First-principles data

## LaMg2AuGa [I4mm], (101) surface, ending in La over Mg and, on the other side, ending in Mg over Ga
DFT (r2SCAN) results
mean surface energy: 1.13 J/m²
mean tensile surface stress averaged over directions: -0.3 N/m

## cubic SnNi4Sc(100) [F-43m, no. 216], Sc-terminated, with 2 Ni beneath and, on the other side, terminated by 2 Ni, with Sn beneath
DFT (r2SCAN) results
mean surface energy: 1.91 J/m²
mean tensile surface stress averaged over directions: 2.0 N/m

## tetragonal Ca10Si6F(101) [I-42m, no. 121], Ca-terminated, with SiF beneath and, on the other side, Si-terminated, with Ca and Ca beneath
DFT (r2SCAN) results
mean surface energy: 0.96 J/m²
mean tensile surface stress averaged over directions: 0.0 N/m

## rhombohedral Zr3C(10-11) [R-3m, no. 166], Zr-terminated, with Zr and C beneath and, on the other side, Zr-terminated, with C beneath
DFT (r2SCAN) results
mean surface energy: 1.94 J/m²
mean tensile surface stress averaged over directions: 1.2 N/m

## Cu2HgSiTe2Se2 [C2], (001) surface, ending in half a plane of Hg over Te
r2SCAN+rVV10 results
mean surface energy: 0.49 J/m²
mean tensile surface stress averaged over directions: 0.3 N/m

## Sr4MgZn [P4/mmm], (001) surface, ending in Sr over Zn and, on the other side, ending in Sr over Mg
DFT (r2SCAN) results
mean surface energy: 0.36 J/m²
mean tensile surface stress averaged over directions: 0.2 N/m

## tetragonal Rh2NdGe2(001) [I4/mmm, no. 139], Nd-terminated, with Ge beneath and, on the other side, Ge-terminated, with 2 Rh beneath
DFT (r2SCAN) results
mean surface energy: 1.25 J/m²
mean tensile surface stress averaged over directions: 0.1 N/m

## tetragonal In4Sb3Se(001) [I-42m, no. 121], terminated by 2 Sb, with 2 In beneath and, on the other side, terminated by 2 In, with SbSe beneath
r2SCAN+rVV10 results
mean surface energy: 0.47 J/m²
mean tensile surface stress averaged over directions: 1.6 N/m

## hexagonal ZrSc2O(10-11) [P63/mmc, no. 194], Sc-terminated, with O beneath and, on the other side, Zr-terminated, with Sc and O beneath
DFT (r2SCAN) results
mean surface energy: 1.44 J/m²
mean tensile surface stress averaged over directions: 1.2 N/m

## tetragonal MgY2Ge2(110) [P4/mbm, no. 127], terminated by 2 Mg, with Y beneath and, on the other side, Y-terminated, with Ge beneath
DFT (r2SCAN) results
mean surface energy: 1.46 J/m²
mean tensile surface stress averaged over directions: 0.9 N/m

## Ag3InGa2Se6 [I-4], (105) surface, ending in Se over Ga and Se and, on the other side, ending in AgSe over Ag
r2SCAN+rVV10 results
mean surface energy: 0.50 J/m²
mean tensile surface stress averaged over directions: 0.3 N/m

## VRh [P4/mmm], (100) surface, ending in V over Rh and, on the other side, ending in Rh over V
DFT (r2SCAN) results
mean surface energy: 2.69 J/m²
mean tensile surface stress averaged over directions: 0.2 N/m

## cristobalite-type boron arsenate(301), terminated by 2 O (out of 3 O), with B beneath and, on the other side, terminated by O (out of 3 O), with AsO beneath
DFT (r2SCAN) results
mean surface energy: 1.33 J/m²
mean tensile surface stress averaged over directions: 0.1 N/m

## monoclinic Ba5P5I3(100) [C2/m, no. 12], P-terminated, with Ba beneath and, on the other side, I-terminated, with P beneath
r2SCAN+rVV10 results
mean surface energy: 0.34 J/m²
mean tensile surface stress averaged over directions: 0.5 N/m

## hexagonal AlSrGe(10-11) [P-6m2, no. 187], Al-terminated, with Sr beneath and, on the other side, Ge-terminated, with Sr beneath
DFT (r2SCAN) results
mean surface energy: 0.65 J/m²
mean tensile surface stress averaged over directions: 0.7 N/m

## TaIr2Ge2 [Pnnm], (010) surface, ending in Ge over Ir and, on the other side, ending in Ta over IrGe
DFT (r2SCAN) results
mean surface energy: 2.22 J/m²
mean tensile surface stress averaged over directions: 1.2 N/m

## monoclinic BiPbPd2(110) [Cm, no. 8], Pd-terminated, with Bi beneath and, on the other side, Pd-terminated, with Pb beneath
DFT (r2SCAN) results
mean surface energy: 0.66 J/m²
mean tensile surface stress averaged over directions: 1.4 N/m

## tetragonal Mo2MgSi2(001) [P4/mbm, no. 127], MgSi2-terminated, with 2 Mo beneath and, on the other side, terminated by 2 Mo, with MgSi2 beneath
DFT (r2SCAN) results
mean surface energy: 3.05 J/m²
mean tensile surface stress averaged over directions: 1.2 N/m

## Ga4AsP3 [P-43m], (110) surface, ending in Ga2P2 over Ga2AsP and, on the other side, ending in Ga2AsP over Ga2P2
DFT (r2SCAN) results
mean surface energy: 0.85 J/m²
empty surface states below conduction bottom: 0.33 eV
mean tensile surface stress averaged over directions: 0.6 N/m

## AgGaTeSe [I212121], (101) surface, ending in Te over Ga and, on the other side, ending in Ag over Se
r2SCAN+rVV10 results
mean surface energy: 0.46 J/m²
mean tensile surface stress averaged over directions: 0.1 N/m

## T2-V5SiB2(110), terminated by 2 V, with V2Si2 beneath and, on the other side, B-terminated, with V4B2 beneath
DFT (r2SCAN) results
mean surface energy: 3.41 J/m²
mean tensile surface stress averaged over directions: 1.7 N/m

## hexagonal CuScGe(10-10) [P-62m, no. 189], CuScGe-terminated, with Cu beneath and, on the other side, Cu-terminated, with Ge beneath
DFT (r2SCAN) results
mean surface energy: 1.75 J/m²
mean tensile surface stress averaged over directions: 0.9 N/m

## monoclinic ordered Sc0.25Ga0.75N(11-1) [Cm, no. 8], Ga2N2-terminated, with ScGaN2 beneath and, on the other side, ScGaN2-terminated, with Ga2N2 beneath
DFT (r2SCAN) results
mean surface energy: 1.56 J/m²
filled surface states above valence top: 0.33 eV
empty surface states below conduction bottom: 0.34 eV
mean tensile surface stress averaged over directions: -0.4 N/m

## Zn3Sb4O6F6 [I-43m], (310) surface, ending in F (out of O2F2) over O (out of O2F2), Sb, Zn2F2, Sb, OF2 (out of O2F2) and ZnO2 and, on the other side, ending in O (out of O2F2) over Sb, Sb, OF2 (out of O2F2), ZnO2, O2F (out of O2F2) and Sb
DFT (r2SCAN) results
mean surface energy: 0.51 J/m²
filled surface states above valence top: 0.45 eV
mean tensile surface stress averaged over directions: 0.7 N/m